Calculated properties

When C6H8MnN2O4S (Cmcm) is calculated with r²SCAN+rVV10 (remark: has imaginary modes), the most imaginary phonon frequency is -49 cm-1, the highest phonon frequency is 3517 cm-1 and the highest longitudinal phonon frequency at gamma is 3517 cm-1. We ran r²SCAN+rVV10 on Al1 Br4 Cs1 (Pnma, #62) (remark: has imaginary modes) and found that its most imaginary phonon frequency is -10 cm-1, its highest phonon frequency is 438 cm-1 and its highest longitudinal phonon frequency at gamma is 438 cm-1. When Mo1 O7 P2 (Pa-3, #205) is calculated with r²SCAN+U (remark: has imaginary modes), the most imaginary phonon frequency is -253 cm-1 and the highest phonon frequency is 1293 cm-1. We ran r²SCAN+U+rVV10 on F4 Ni1 Sn1 (C2, #5) (remark: has imaginary modes) and found that its most imaginary phonon frequency is -32 cm-1, its highest phonon frequency is 551 cm-1 and its highest longitudinal phonon frequency at gamma is 539 cm-1.